formula  symmetry  method  result
rhombohedral InSb2Se4Br  No. 160  r2SCAN+rVV10  unit cell volume (hexagonal axes, 24 atoms) 662.9 Å³
cubic Au3Si (gold silicide)  No. 221  rev-vdW-DF2  unit cell volume (4 atoms) 68.97 Å³
monoclinic Sr2Ca3P4 (strontium calcium phosphide)  No. 14  r²SCAN  unit cell volume (Z = 2) 448.6 Å³
monoclinic Ba2Ag2Te3 (barium silver telluride)  No. 12  r²SCAN  unit cell volume (28 atoms) 949.2 Å³; volume per atom 33.90 Å³
Zn3Mn4GeN8  R3m  r²SCAN  unit cell volume (hexagonal axes, Z = 3) 539.0 Å³
hexagonal CeNiGe (cerium nickel germanide)  No. 194  PET-OMat-S (machine-learned potential)  unit cell volume 116.1 Å³; number of atoms in the cell 6; volume per atom 19.36 Å³
tetragonal ThFe2Si2 (thorium iron silicide)  No. 139  PET-OMat-S (machine-learned potential)  unit cell volume 156.9 Å³; number of atoms in the cell 10
LaTaN2O  P21/c  MACE-MPA-0 (machine-learned potential)  unit cell volume 269.8 Å³; number of atoms in the cell 20; volume per atom 13.49 Å³
K2HfTaO6  I4/mmm  GGA-PBEsol  unit cell volume (Z = 2) 267.5 Å³
Ga2STe2  Imm2  GGA-PBEsol  unit cell volume 279.3 Å³; number of atoms in the cell 10; volume per atom 27.93 Å³
Cs3Fe2Cl9  R3m  r2SCAN+rVV10  unit cell volume (hexagonal axes, Z = 3) 1175 Å³
orthorhombic tungsten(IV) oxide  No. 62  r²SCAN  unit cell volume (Z = 12) 391.0 Å³
rhombohedral AgTlO2 (silver thallium oxide)  No. 166  SevenNet-l3i5 (machine-learned potential)  unit cell volume (hexagonal axes) 205.2 Å³; number of formula units Z 3
cubic CsPbCl3  Pm-3m  r2SCANh  unit cell volume 182.6 Å³; number of atoms in the cell 5
tetragonal MgGa2Te4 (magnesium gallium telluride)  No. 82  r²SCAN  unit cell volume 457.4 Å³; number of formula units Z 2
orthorhombic CuAgHgSiSe2Te2  No. 39  MACE-MPA-0+D3(BJ) (machine-learned potential)  unit cell volume 847.3 Å³; number of formula units Z 4; volume per atom 26.48 Å³